Lu<sub>2</sub>ZrO<sub>5</sub> (space group Cmcm), at 300 K / DFT-r2SCAN / frequency below which heat is carried (50%): 55 cm-1 / frequency below which heat is carried (90%): 168 cm-1
CrNiSi (space group P-62m) / DFT-r2SCAN / theoretical band gap: 0.00 eV
Bi<sub>2</sub>MoSbO<sub>8</sub> (space group Cmmm) / r²SCAN+U / Neel temperature: 11 K / mean field temperature: 27 K / Curie Weiss temperature: -26 K / magnon bandwidth: 15 meV / fastest magnon speed: 13 km/s
C<sub>18</sub>H<sub>15</sub>FO (space group Pc) / r²SCAN+rVV10 / mean electron mass: 22.00 electron masses
Si<sub>3</sub>C (space group P-4m2) / DFT-r2SCAN / mean on site force constant (Si): 270 N/m / mean on site force constant (C): 233 N/m
YPu3Te4 (space group Cmmm) / r²SCAN+rVV10 / states at the Fermi level: 0.84 per eV per atom
Co<sub>2</sub>Si (space group Fm-3m) / r²SCAN-L / net moment: 0.11 μB per atom
Ba<sub>2</sub>Zn<sub>15</sub>In<sub>2</sub> (space group R-3m) / DFT-r2SCAN / field gradient Vzz (Ba): 0.73 ×10²¹ V/m² / field gradient's asymmetry (Ba): 0.00 / quadrupole coupling size (Ba): 4.19 MHz / highest NQR line (Ba): 2.10 MHz / field gradient Vzz (In): -5.79 ×10²¹ V/m² / field gradient's asymmetry (In): 0.00
amorphous Se<sub>37</sub>Sb<sub>34</sub>S<sub>29</sub> / r²SCAN+rVV10 (remark: a learned potential made the glass; this method failed its lab check; its conductivities tend to be low) / Allen-Feldman thermal conductivity (600 K): 0.174 W/(m K)
CoCO3 (space group R-3c), at 600 K / r²SCAN+U / frequency below which heat is carried in 100 nm grains (50%): 122 cm-1 / frequency below which heat is carried in 100 nm grains (90%): 267 cm-1
NiRh4Ga3 (space group Pmmm) / DFT-r2SCAN / magnetisation: 0.19 T / spin polarisation at Fermi level: -46 %
Pd<sub>5</sub>CdSe (space group P4/mmm) / DFT-r2SCAN / colour CIELAB (L*): 81 / colour CIELAB (a*): 1 / colour CIELAB (b*): 2 / colour CIELAB (C*): 3